Calculated properties

Task: estimate the r2SCAN meta-GGA result for K3Pt2O4 [Cmcm].
Answer: rms displacement along one axis at 298 K (K) 0.127 Å, rms displacement along one axis at 298 K (Pt) 0.092 Å and rms displacement along one axis at 298 K (O) 0.115 Å

Q: What does r2SCAN shifted to the HSE06 gap+SOC give for monoclinic Ac2BiS6Tl3 [C2/m, no. 12]?
A: The refractive index at long wavelengths is 2.86, the electronic permittivity is 8.19, the refractive index at 589 nm is 3.62, the birefringence at long wavelengths is 0.018, the birefringence at 589 nm is 0.232 and the onset of direct absorption at 1 per μm is 2.07 eV.

Task: estimate the r2SCAN+U result for tetragonal F7KNi2Tl2 [I4/mmm, no. 139].
Answer: hole mass (in the ab plane) 1.3 m_e

Task: estimate the r2SCAN meta-GGA result for SnSi4 [C2/m].
Answer: lowest optical phonon at the zone centre (negative if imaginary) 69.33 cm⁻¹, mean lattice thermal conductivity at 300 K 39.06 W/(m K) and mean lattice thermal conductivity at 300 K with a single isotope of each element 42.37 W/(m K)

Task: estimate the r2SCAN meta-GGA result for Th4P3S [R-3m].
Answer: field gradient Vzz (S) -0.40 ×10²¹ V/m², field gradient's asymmetry (S) 0.00, quadrupole coupling size (S) 0.667 MHz and highest NQR line (S) 0.333 MHz

Q: What does r2SCAN meta-GGA give for rhombohedral AsNp2Rh3 [R-3m, no. 166]?
A: The density is 13.22 g/cm³, the energy above competing phases is 27 meV/atom, the cohesive energy is 5.47 eV/atom and the states at Fermi level is 0.62 per eV per atom.

Task: estimate the r2SCAN+rVV10 result for BL VS2Cl2 (remark: this method failed a lab check: work of separation).
Answer: work of separation 0.224 J/m²

Q: What does r2SCAN+U shifted to the HSE06 gap give for trigonal Br6MgTlU [P-31c, no. 163]?
A: The onset of direct absorption at 1 per μm is 3.00 eV, the calculated onset above band gap is 0.09 eV, the onset of direct absorption at 10 per μm is 3.29 eV, the direct absorption at 589 nm is 0.00 per μm and the efficiency of an ideal solar cell 0.5 μm thick by direct absorption is 4.5 %.